## RhCrP (space group Pnma)
r²SCAN results
states at the Fermi level: 0.13 per eV per atom